niobium dioxide fluoride (No. 156) by r²SCAN → formation energy per atom -3.05 eV per atom
ordered Hf0.5Zr0.5C (No. 129) by MACE-MPA-0 (machine-learned potential) → volume per atom 12.9 Å³ per atom
ordered Ga0.8Al0.2As (No. 82) by r²SCAN → E_g^dir (r2SCAN starting bands) 1.30 eV; vs experimental value: Ga0.8Al0.2As (alloy, F-43m): band gap = 1.76 eV (film, low temperature, -400 mV bias, photocurrent onset)
NbCoH3 (No. 63) by r²SCAN → ferromagnetic stabilization energy at fixed geometry -27.6 meV per magnetic atom, shift in FM stabilisation energy relative to antiparallel order for each 1% of volume expansion -1.35 meV per magnetic atom, ratio of local moment magnitudes in the ferromagnetic state to those in the antiferromagnetic state 0.81, relative volume excess of the ferromagnetic state over the antiparallel spin state -0.31 %
L12 Pd3Pt (No. 221) by PBE → formation energy per atom -0.02 eV per atom
lanthanum cobaltate (No. 2) by r2SCANh → saturation magnetization 0.41 T, energy of the lowest non-ferromagnetic order relative to the ferromagnetic state 24 meV per magnetic atom; vs experimental value: LaCoO3 (perovskite, pseudocubic): saturation moment per atom = 0.7 μB (10 K, per Co, at 25 kOe in plane; epitaxial film, tensile-strained on SrTiO3/Si(100), SQUID magnetometry)
Tl2HgGeTe4 (No. 121) by r2SCAN, of the electrons alone, at long wavelengths → birefringence Δn 0.190, refr. index 3.760
TiSiC2 (No. 160), uniaxial [1-100] strain of +2% by r2SCAN0 → calculated electronic band gap 2.82 eV
Mo2MnB2 (No. 127) by r²SCAN → max. atomic moment 2.75 μ_B, saturation magnetization 0.00 T, absolute spin polarisation at the Fermi level 0.0 %, energy of the lowest non-ferromagnetic order relative to the ferromagnetic state -21 meV per magnetic atom
Rb3MoI3Br3 (No. 161) by r2SCAN+rVV10 → formation energy per atom -1.34 eV per atom
Na5NpO6 (No. 12) by r²SCAN → calculated smallest direct band-gap energy E_g,dir 1.47 eV
LiPdCdIn (No. 216) by r²SCAN → bulk resistivity at room temperature 6.0 μΩ-cm
Mg5Cd (No. 189) by PBEsol → volume per atom 21.6 Å³ per atom
CaNi (No. 166) by r²SCAN → volume per atom 24.7 Å³ per atom
HfSSe (No. 156), 2D sheet, 3 monolayers by HSE06@PBE → surface EA 4.70 eV
InGaNSb (No. 156) by MACE-MPA-0 (machine-learned potential) → formation energy per atom 0.07 eV per atom